Simulation summary

With r²SCAN+rVV10, we obtain for the (010) surface of Sr2SnS4 (space group Ama2) (ending in half a plane of Sr over S) a filled surface states above valence top of 0.12 eV and a tensile surface stress averaged over directions of -0.1 N/m.
With DFT (r2SCAN), we obtain for the (010) face of monoclinic LaAgW2O8 (space group C2/m) (La termination above 2 O and W) a filled surface states above valence top of 0.30 eV and a tensile surface stress averaged over directions of -0.1 N/m.